## Pt (111)/BaO-terminated BaTiO3 (001) stack
r²SCAN+rVV10 with HSE06 band edges results
electron barrier: 2.56 eV

## Ba2ThS4 (#55)
r²SCAN + spin-orbit coupling results
valence spin splitting: 0.00 meV
valence spin splitting coefficient α: 0.00 eV Å
conduction spin splitting: 0.00 meV
conduction spin splitting coefficient α: 0.00 eV Å

## TiFeCo2 (P4/mmm)
DFT (r2SCAN) results
permittivity at 633 nm (ε1): 12
permittivity at 633 nm (ε2): 29

## Na2Se2O7 (P-1)
DFT (r2SCAN) results
vibrational free energy (50 K): 68 meV/atom
vibrational free energy (100 K): 66 meV/atom
vibrational free energy (200 K): 53 meV/atom
vibrational free energy (298 K): 33 meV/atom
vibrational free energy (600 K): -64 meV/atom
vibrational free energy (1000 K): -248 meV/atom

## (011) gamma-Y2Si2O7 surface, YO-terminated, with O beneath
DFT (r2SCAN) results
filled surface states above valence top: 0.43 eV
empty surface states below conduction bottom: 0.46 eV
tensile surface stress averaged over directions: 1.1 N/m

## BaCo2V2O8 (#142)
r²SCAN+U results
electrons per atom (filled shells, O 2p): 5.0
band centre from the valence band top (filled shells, O 2p): -2.95 eV

## Cs2TiSe3 (Cmcm), +2% biaxial strain in the (010) plane
hybrid DFT (HSE06) results
longest distance from Se to its first shell of neighbours: 2.543 Å
strain normal to the (010) plane: -1.443 %

## Y8RuAg2 (C2/m)
DFT (r2SCAN) results
net moment: 0.04 μB/atom

## ZnMnSi2O6 (#15)
r²SCAN+U results
energy above hull: 11 meV/atom
density: 3.92 g/cm³

## Ca2Ag2Ga (#71)
DFT (r2SCAN) results
volume: 23.6 Å³/atom

## fibrous red P (P-1), at 600 K
r²SCAN+rVV10 results
median speed (heat carriers along the best direction): 3.1 km/s
median lifetime (heat carriers along the best direction): 4.6 ps

## Sr2Zn4Sn3Ge (P-4m2)
DFT (r2SCAN) results
colour CIELAB (L*): 79
colour CIELAB (a*): -3
colour CIELAB (b*): 0.00
colour CIELAB (C*): 3